Calculated properties

## ordered Ga0.25Al1.75O3 (R-3), neutral missing Al atom (v_Al), Wyckoff 6c, x = 0, y = 0, z = 0.35, aluminum-rich
r2SCAN results
formation energy before relaxation: 14.30 eV
Δμ_tot: 3 Bohr magnetons

## skutterudite iridium triarsenide, neutral missing As atom (v_As), As-rich conditions
r2SCAN results
formation energy before relaxation: 3.82 eV
Δμ_tot: 1 Bohr magnetons